Simulation summary

Formula, Symmetry, Functional, Result
yttrium silver tin selenide (YAg2SnSe4), P2/m, r2SCAN meta-GGA, energy above hull 34 meV/atom; cohesive energy 3.76 eV/atom; states at Fermi level 0.16 per eV per atom; unenhanced Sommerfeld coefficient 3.04 mJ/(mol K²); density 6.48 g/cm³; formation energy with spin-orbit coupling -0.847 eV/atom
Pd12Ag3Ge, P4/mmm, r2SCAN meta-GGA, energy above hull 42 meV/atom; cohesive energy 3.96 eV/atom; states at Fermi level 1.03 per eV per atom; unenhanced Sommerfeld coefficient 38.9 mJ/(mol K²); density 11.36 g/cm³
lanthanum europium cobalt hydride (LaEuCoH6), F-43m, r2SCAN meta-GGA, energy above hull 7 meV/atom; cohesive energy 3.36 eV/atom; states at Fermi level 0.016 per eV per atom; unenhanced Sommerfeld coefficient 0.36 mJ/(mol K²); density 6.10 g/cm³
La12MgNi6, Im-3, r2SCAN meta-GGA, energy above hull 0.0 meV/atom; cohesive energy 4.27 eV/atom; states at Fermi level 0.97 per eV per atom; unenhanced Sommerfeld coefficient 43.7 mJ/(mol K²); density 6.29 g/cm³
barium strontium platinum oxide (Ba3SrPt2O9), P-3m1, r2SCAN meta-GGA, energy above hull 36 meV/atom; cohesive energy 4.94 eV/atom; states at Fermi level 0.53 per eV per atom; unenhanced Sommerfeld coefficient 18.8 mJ/(mol K²); density 7.71 g/cm³; formation energy with spin-orbit coupling -1.977 eV/atom
PdPtB, Fdd2, r2SCAN meta-GGA, energy above hull 21 meV/atom; cohesive energy 5.62 eV/atom; states at Fermi level 0.28 per eV per atom; unenhanced Sommerfeld coefficient 1.98 mJ/(mol K²); density 13.6 g/cm³; formation energy with spin-orbit coupling -0.279 eV/atom
TiFe2P2, P-3m1, r2SCAN meta-GGA, energy above hull 139 meV/atom; cohesive energy 4.80 eV/atom; states at Fermi level 0.65 per eV per atom; unenhanced Sommerfeld coefficient 7.60 mJ/(mol K²); density 5.41 g/cm³
TaPd12Au3, P4/mmm, r2SCAN meta-GGA, energy above hull 22 meV/atom; cohesive energy 4.42 eV/atom; states at Fermi level 0.77 per eV per atom; unenhanced Sommerfeld coefficient 29.0 mJ/(mol K²); density 13.74 g/cm³; formation energy with spin-orbit coupling -0.208 eV/atom
barium platinum germanide (Ba2PtGe), P21/m, r2SCAN meta-GGA, energy above hull 46 meV/atom; cohesive energy 4.21 eV/atom; states at Fermi level 0.21 per eV per atom; unenhanced Sommerfeld coefficient 2.00 mJ/(mol K²); density 7.08 g/cm³; formation energy with spin-orbit coupling -0.784 eV/atom
Pa-Re-Al compound PaReAl2, P21/m, r2SCAN meta-GGA, energy above hull 6 meV/atom; cohesive energy 5.63 eV/atom; states at Fermi level 0.61 per eV per atom; unenhanced Sommerfeld coefficient 5.72 mJ/(mol K²); density 10.45 g/cm³; formation energy with spin-orbit coupling -0.339 eV/atom
GdYb2VO6, C2/m, r²SCAN+U, energy above hull 158 meV/atom; states at Fermi level 1.05 per eV per atom; unenhanced Sommerfeld coefficient 24.7 mJ/(mol K²); density 8.45 g/cm³; formation energy with spin-orbit coupling -3.252 eV/atom
nickel aluminum phosphide (Ni8AlP2), Immm, r2SCAN meta-GGA, energy above hull 84 meV/atom; cohesive energy 4.74 eV/atom; states at Fermi level 0.53 per eV per atom; unenhanced Sommerfeld coefficient 13.6 mJ/(mol K²); density 7.76 g/cm³